Within r²SCAN+U, La2FeVO6 (space group P21/c) is found to have a bulk modulus of 173 GPa.

Mn3B (space group I-4) was studied in r2SCAN, where its bulk modulus equals 133 GPa.

Within SevenNet-l3i5+D3(BJ) (machine-learned potential), Sc7AlN8 (space group I4/mmm) is found to have a bulk modulus of 215 GPa.

GeSi2N4 (space group P2_1/m) was studied in r2SCAN, where its bulk modulus equals 235 GPa.